Computed values

CrTa3 (space group Pm-3n), double counting: fixed, bands: pbesol, kelvin: 600 / PBEsol+DMFT at 600 K with a fixed double counting, paramagnetic / DMFT bandgap Eg in the PM phase: 0.0 eV / effective mass enhancement from dynamical mean-field theory: 1.74 / DMFT electronic specific heat coefficient per formula unit: 27.6 mJ/(mol K²) / long-time local moment from DMFT: 1.26 μ_B / equal-time local moment from DMFT: 2.41 μ_B
Al8Fe7 (space group P4/mmm), double counting: fixed, bands: pbesol, kelvin: 600 / PBEsol+DMFT at 600 K with a fixed double counting, paramagnetic / DMFT bandgap Eg in the PM phase: 0.0 eV / effective mass enhancement from dynamical mean-field theory: 2.18 / DMFT electronic specific heat coefficient per formula unit: 114.0 mJ/(mol K²) / max. long-lived local moment mz (DMFT, PM phase): 0.95 μ_B / largest single-axis instantaneous local moment from dynamical mean-field theory: 1.89 μ_B
VNi2Ge (space group P6_3/mmc), double counting: fixed, bands: r2scan, kelvin: 600 / r2SCAN+DMFT at 600 K with a fixed double counting, paramagnetic / DMFT bandgap Eg in the PM phase: 0.0 eV / effective mass enhancement from dynamical mean-field theory: 1.39 / DMFT electronic specific heat coefficient per formula unit: 11.8 mJ/(mol K²) / max. long-lived local moment mz (DMFT, PM phase): 0.40 μ_B / largest single-axis instantaneous local moment from dynamical mean-field theory: 1.97 μ_B
Al5Ru2Fe4Nb (space group P2/m), double counting: fixed, bands: pbesol, kelvin: 600 / PBEsol+DMFT at 600 K with a fixed double counting, paramagnetic / DMFT bandgap Eg in the PM phase: 0.0 eV / effective mass enhancement from dynamical mean-field theory: 2.10 / DMFT electronic specific heat coefficient per formula unit: 68.3 mJ/(mol K²) / max. long-lived local moment mz (DMFT, PM phase): 0.84 μ_B / largest single-axis instantaneous local moment from dynamical mean-field theory: 1.88 μ_B